First-principles data

When the (101) surface plane of Ru2DyB (space group Pnma, #62) is calculated with RPBE, the RPBE molecular adsorption energy of N2 is -1.68 eV.

We ran r²SCAN+U on HfPuBa2O6 (space group R-3, #148) and found that its E_above_hull is 17 meV per atom and its calculated density is 8.36 g/cm3.

We ran r2SCAN on Y2Ir2Cu (space group Immm) (remark: metallic, and in good metals electrons carry most of the heat) and found that its carrier thermal conductivity at room temperature according to the Wiedemann–Franz law is 21 W m-1 K-1, its K/G is 3.18, its longitudinal wave speed cL is 4.18 km s⁻¹, its vt is 1.97 km s⁻¹, its average speed of sound is 2.22 km s⁻¹, its θ_Debye is 245 K and its κ_min is 0.62 W m-1 K-1.

When GaAs(110) [F-43m]/PbZrO3(001) [Pbam] is calculated with r²SCAN+rVV10, the ideal work of separation is 0.726 J m⁻², the minimum atom–atom distance between film and substrate is 1.94 Å and the interface dipole potential is 1.91 eV.

When Cu8AlSi2 (space group Immm) is calculated with r2SCAN, the interband ε2 at 0.5 eV is 69, the interband ε2 at 0.75 eV is 42, the interband ε2 at 1 eV is 42, the interband ε2 at 1.25 eV is 32, the interband ε2 at 1.5 eV is 20 and the interband ε2 at 2 eV is 11.

We ran r²SCAN+rVV10 on SnCsSbS3 (space group P2_1/m, #11) and found that its NN Sb–S separation is 2.40 Å, its NN Sn–S separation is 2.57 Å and its NN Cs–S separation is 3.45 Å.

We ran r2SCAN on Al3Pt2La (space group C2/m, #12) and found that its electronic DOS at the Fermi energy is 0.45 per eV per atom.

We ran PBEsol on Pt5Rh (space group Cmmm, #65) and found that its softest optical mode frequency at q = 0 (negative if unstable) is 107.0 1/cm.